First-principles data

At the r2SCAN level, PbNi₂Nd₄Sb₃ in R3m (remark: 4f moments left out) shows a magnetic moment per formula unit of 0.00 μB.

At the PBE level, PdF₃ (palladium trifluoride) in R3̄ shows a magnetic moment per formula unit of 0.00 μB.

According to HSE06, AuMn₅ in P6̄2m (remark: another spin order may be lower) has a magnetic moment per formula unit of 21.87 μB.

At the r2SCAN level, Hf₆N in Pmma shows a magnetic moment per formula unit of 0.00 μB.

According to r2SCAN, LiAlSi7As2 in P63mc has a magnetic moment per formula unit of 0.00 μB.

According to r2SCAN, In₃Nb₆C₄ in P6₃/mmc has a magnetic moment per formula unit of 0.00 μB.

According to r2SCAN+rVV10, Hg₃As₄O₈ in P2₁/c has a magnetic moment per formula unit of 0.00 μB.

At the r2SCAN level, Sn₂Ni₂ZrSc in R3m shows a magnetic moment per formula unit of 0.00 μB.